At the HSE06+D3(BJ) level, CdSbI (space group P21/m) shows a unit cell volume (Z = 2) of 219.3 Å³.
At the DFT-HSE06 level, In3GaAsSb3 (space group Pm) shows a unit cell volume of 254.7 Å³ and a number of formula units Z of 1.
According to r2SCAN+D3(BJ), ScSb3Se4TeS (space group Pm) has a unit cell volume of 269.9 Å³ and a number of atoms in the cell of 10.
At the DFT-r2SCAN level, LuBi3O6 (space group R-3) shows a unit cell volume (hexagonal axes) of 1013 Å³, a number of atoms in the cell of 60 and a volume per atom of 16.89 Å³.
According to r2SCAN+U+rVV10, CoIBr (space group Cc) has a unit cell volume (12 atoms) of 389.2 Å³ and a volume per atom of 32.43 Å³.
According to PET-OMat-S (machine-learned potential), PdFeTe2Se2 (space group P2/m) (remark: doubtful: it relaxed to a cell whose proportions differ from the given one's by over 8%) has a cell volume V of 135.5 Å³ and a number of atoms in the cell of 6.
At the PET-OMat-S (machine-learned potential) level, MnVP2 (space group P-3m1) shows a unit cell volume of 51.09 Å³ and a number of atoms in the cell of 4.
According to DFT-HSE06, Rb2Cd2OS2 (space group P-1) has a cell volume V of 180.4 Å³, a number of atoms in the cell of 7 and a volume per atom of 25.78 Å³.
At the PET-OMat-S+D3(BJ) (machine-learned potential) level, phosphorus mononitride (PN) (space group P1) shows a cell volume V of 79.97 Å³ and a number of atoms in the cell of 4.
At the DFT-r2SCAN level, rock-salt sodium fluoride (space group Fm-3m) shows a unit cell volume of 96.96 Å³ and a number of formula units Z of 4.
At the BLYP+U level, Cu2Al2Se3Te (space group C2) shows a volume of the unit cell of 406.3 Å³ and a number of formula units Z of 2.
According to DFT-r2SCAN, Heusler Ru2TaGa has a cell volume of 232.6 Å³ and a number of atoms in the cell of 16.